Simulation summary

Crystal, Symmetry, Method, Result
Pt5AgSi, P4/mmm, PBEsol, volume of the unit cell 107.5 Å³; number of atoms in the cell 7
LiSbSe2, Cm, PET-MAD-S 1.6 (machine-learned potential), cell volume (8 atoms) 195.2 Å³
Cu2ZnPbS4, Pmn21, r2SCAN, conventional cell volume (16 atoms) 330.4 Å³
KScO2, R-3m, r²SCAN+rVV10, "volume of the conventional unit cell (hexagonal axes, Z = 3) 162.0 Å³; volume per atom 13.50 Å³"
Sr8Cu16O15Se, Fmm2, HSE06, volume of the unit cell 2464 Å³; number of formula units Z 4
Eu2BrF3, P-3m1, r2SCAN, cell volume (Z = 1) 109.7 Å³
Sr2MnGaSe5, Cmc21, r²SCAN+rVV10, conventional cell volume 898.6 Å³; number of formula units Z 4
WSb4, C2/c, PBEsol, cell volume V (20 atoms) 524.4 Å³; volume per atom 26.22 Å³
hexagonal YAlO3, P63/mmc, r²SCAN+rVV10, volume of the conventional unit cell (10 atoms) 116.8 Å³; volume per atom 11.68 Å³
Ba4HfZrPb2O12, I4/mmm, PBEsol, unit cell volume 603.6 Å³; number of formula units Z 2; volume per atom 15.09 Å³
ScAlN2, P-4m2, MS2, cell volume V 49.64 Å³; number of atoms in the cell 4; volume per atom 12.41 Å³
ZrTaHf2, Fm-3m, TM, cell volume V 330.9 Å³; number of atoms in the cell 16
Ba7Al2Bi, Cmc2_1, r2SCAN, unit cell volume (Z = 4) 1970 Å³
SrCuAlN, P4/nmm, PBEsol, unit cell volume (8 atoms) 135.3 Å³
PtAu4, I4/m, PBEsol, unit cell volume (Z = 2) 165.7 Å³
Ra2LuPaO6, Fm-3m, PBE0, cell volume V 677.2 Å³; number of atoms in the cell 40
rock-salt potassium bromide, -, LDA, unit cell volume (8 atoms) 256.3 Å³
Co3GeTe2, P6_3/mmc, rev-vdW-DF2, conventional cell volume (Z = 2) 212.9 Å³; volume per atom 17.74 Å³
24R-SiC, R3m, PBE, cell volume V (hexagonal axes) 503.8 Å³; number of atoms in the cell 48
2H beta-gallium selenide, -, r²SCAN+D3(BJ), unit cell volume 196.0 Å³; number of atoms in the cell 8
L12 FePd3, Pm-3m, TM, unit cell volume 56.58 Å³; number of formula units Z 1
TaTiCN, R3m, PBEsol, volume of the unit cell (hexagonal axes) 122.5 Å³; number of formula units Z 3; volume per atom 10.21 Å³
ScIn4GaN6, P3m1, LDA, unit cell volume (Z = 1) 170.7 Å³
Cs2RbKCd4P4, C2/m, PBEsol, cell volume V 719.1 Å³; number of formula units Z 2; volume per atom 29.96 Å³